Calculated properties

Crystal  Symmetry  Theory  Remark  Result
Rb2TeSOF4  Cm  SevenNet-l3i5+D3(BJ) (machine-learned potential)  -  unit cell volume 353.5 Å³; number of atoms in the cell 18; volume per atom 19.64 Å³
Li2CrHfS4  P2/m  r2SCAN meta-GGA  -  conventional cell volume (Z = 1) 138.8 Å³
monoclinic TaNbN  Cm  MACE-MPA-0 (machine-learned potential)  -  cell volume (18 atoms) 246.4 Å³; volume per atom 13.69 Å³
monoclinic Fe₇Pd₃  C2/m  r2SCAN meta-GGA  -  cell volume V (Z = 4) 519.2 Å³
tetragonal W₂IrRu  I4/mmm  MACE-MPA-0 (machine-learned potential)  -  conventional cell volume (Z = 2) 121.1 Å³; volume per atom 15.13 Å³
AlGaS3  Cc  r2SCAN meta-GGA  -  unit-cell volume (20 atoms) 438.5 Å³
cubic MnPd₂Pb  Fm3̄m  r2SCAN+rVV10  -  cell volume (16 atoms) 271.7 Å³; volume per atom 16.98 Å³
orthorhombic Hf₂SiRuN₄  Pmmm  PET-OMat-S (machine-learned potential)  -  cell volume 85.56 Å³; number of atoms in the cell 8
trigonal BaPbTi₂O₆  P3m1  r2SCAN meta-GGA  -  cell volume (Z = 3) 381.9 Å³; volume per atom 12.73 Å³
rhombohedral lithium hexafluorotantalate (LiTaF₆)  R3̄  r2SCAN meta-GGA  -  unit-cell volume (hexagonal axes) 319.7 Å³; number of formula units Z 3
kagome iron germanide  -  r2SCAN meta-GGA  -  unit-cell volume (6 atoms) 88.02 Å³; volume per atom 14.67 Å³
monoclinic NaSr₄SiS₄  C2  r2SCANh  -  cell volume V (Z = 8) 2154 Å³; volume per atom 26.92 Å³
CuSiF6  P-31c  r2SCAN meta-GGA  -  unit cell volume 167.7 Å³; number of atoms in the cell 16
trigonal MgBeS₂  P3m1  r2SCAN+rVV10  -  unit cell volume 1275 Å³; number of formula units Z 20
Bi3AlS6  P21/m  r2SCAN+rVV10  -  cell volume (20 atoms) 486.4 Å³
LaGdO3  P21/c  r2SCAN meta-GGA  -  unit cell volume (20 atoms) 306.6 Å³; volume per atom 15.33 Å³
triclinic Ca₂LaMoO₆  P1̄  r2SCAN+U  -  unit-cell volume (10 atoms) 150.3 Å³; volume per atom 15.03 Å³
orthorhombic Ti₂VPd₃Ge₃  Amm2  PET-OMAD-S (machine-learned potential)  not the ground state  unit-cell volume 269.0 Å³; number of atoms in the cell 18
trigonal NaCrTe₂  P3̄m1  r2SCAN meta-GGA  -  unit cell volume (4 atoms) 105.5 Å³; volume per atom 26.37 Å³
LiSmSn2  Cmcm  r2SCAN meta-GGA  -  conventional cell volume 380.3 Å³; number of formula units Z 4; volume per atom 23.77 Å³
monoclinic LaGa₂Al  C2/m  r2SCAN meta-GGA  -  unit cell volume (16 atoms) 347.8 Å³; volume per atom 21.74 Å³
orthorhombic Ba₅S₄Te  Immm  DFT (PBEsol)  -  volume of the conventional unit cell (20 atoms) 679.9 Å³
SmZrF7  P21/c  r2SCAN meta-GGA  -  cell volume 569.5 Å³; number of formula units Z 4
2H delafossite YCuO₂  -  DFT (PBEsol)  -  volume of the unit cell 120.4 Å³; number of atoms in the cell 8; volume per atom 15.05 Å³